First-principles data

At the DFT-PBEsol level, A15 Ta3Au shows a lowest optical phonon at the zone centre (negative if imaginary) of 77.41 cm⁻¹, a mean linear thermal expansion coefficient at 300 K of 7.361 10⁻⁶/K, a mean Grüneisen parameter at 300 K of 2.030, a heat capacity at constant pressure at 300 K of 101.72 J/(mol K) and an entropy at 298.15 K of 169.76 J/(mol K). At the PBEsol+DMFT level, Hf2Mo in Cmcm (+2% uniaxial strain along [010]) shows an electronic heat capacity coefficient γ of 9.474 mJ/(mol K²). According to DFT-r2SCAN, ScPdCuSi2 in I-4m2 has an energy above hull of 0.0 meV/atom, a cohesive energy of 4.97 eV/atom, a states at Fermi level of 0.31 per eV per atom, an unenhanced Sommerfeld coefficient of 3.65 mJ/(mol K²) and a density of 5.90 g/cm³. According to DFT-r2SCAN, Co7Ir in Fm-3m has a heat capacity at constant pressure at 300 K of 191.2 J/(mol K), a specific heat at 300 K of 0.316 J/(g K) and an electrons part of heat capacity of 4.0 J/(mol K). At the DFT-r2SCAN level, Ca2RuSn3 in P63/mmc shows an energy above hull of 71 meV/atom, a cohesive energy of 3.85 eV/atom, a states at Fermi level of 0.14 per eV per atom, an unenhanced Sommerfeld coefficient of 2.04 mJ/(mol K²), a density of 6.38 g/cm³ and a formation energy with spin-orbit coupling of -0.476 eV/atom. According to DFT-r2SCAN, HfZr5C6 in C2/m has an energy above hull of 2 meV/atom, a cohesive energy of 7.72 eV/atom, a states at Fermi level of 0.13 per eV per atom, an unenhanced Sommerfeld coefficient of 3.6 mJ/(mol K²), a density of 7.54 g/cm³ and a formation energy with spin-orbit coupling of -1.015 eV/atom. According to PBEsol+DMFT, CoAuCu4 in Pmmm has an electronic heat capacity coefficient γ of 56.130 mJ/(mol K²). At the DFT-r2SCAN level, BaRhAl6 in P4/mmm shows an energy above hull of 82 meV/atom, a cohesive energy of 4.07 eV/atom, a states at Fermi level of 0.36 per eV per atom, an unenhanced Sommerfeld coefficient of 6.80 mJ/(mol K²) and a density of 4.08 g/cm³. According to DFT-r2SCAN, YPd2Zn10 in Fmmm has an energy above hull of 68 meV/atom, a cohesive energy of 2.40 eV/atom, a states at Fermi level of 0.42 per eV per atom, an unenhanced Sommerfeld coefficient of 12.9 mJ/(mol K²) and a density of 7.86 g/cm³. According to DFT-r2SCAN, Y2CoSn3 in Cm has an energy above hull of 120 meV/atom, a cohesive energy of 4.28 eV/atom, a states at Fermi level of 0.50 per eV per atom, an unenhanced Sommerfeld coefficient of 7.14 mJ/(mol K²), a density of 7.04 g/cm³ and a formation energy with spin-orbit coupling of -0.485 eV/atom. According to PET-OMAD-S (machine-learned potential), HfZrC2 in P4/mmm has an entropy at 298.15 K of 76.56 J/(mol K). At the PET-OMAD-S (machine-learned potential) level, Ba2CaWO6 (barium calcium tungstate) in I4/m shows an entropy at 298.15 K of 260.2 J/(mol K). According to DFT-r2SCAN, La6RuAu2 in P21/c has an energy above hull of 41 meV/atom, a cohesive energy of 4.59 eV/atom, a states at Fermi level of 0.99 per eV per atom, an unenhanced Sommerfeld coefficient of 21.06 mJ/(mol K²), a density of 7.59 g/cm³ and a formation energy with spin-orbit coupling of -0.523 eV/atom. According to r2SCAN+U, Ba3Fe2O6 in I4/mmm has an isochoric heat capacity (50 K) of 48 J/(mol K), an isochoric heat capacity (100 K) of 120 J/(mol K), an isochoric heat capacity (200 K) of 201 J/(mol K), an isochoric heat capacity (298 K) of 234 J/(mol K), an isochoric heat capacity (600 K) of 263 J/(mol K) and an isochoric heat capacity (1000 K) of 271 J/(mol K). According to r2SCAN+rVV10, CaEu2AsCl3 in P4/mmm has an energy above hull of 28 meV/atom, a cohesive energy of 4.33 eV/atom, a states at Fermi level of 0.06 per eV per atom, an unenhanced Sommerfeld coefficient of 0.98 mJ/(mol K²) and a density of 4.34 g/cm³. According to r2SCAN+rVV10, Pt3SnBi5 in P2/m has an energy above hull of 16 meV/atom, a cohesive energy of 4.14 eV/atom, a states at Fermi level of 0.32 per eV per atom, an unenhanced Sommerfeld coefficient of 6.75 mJ/(mol K²), a density of 12.49 g/cm³ and a formation energy with spin-orbit coupling of -0.242 eV/atom.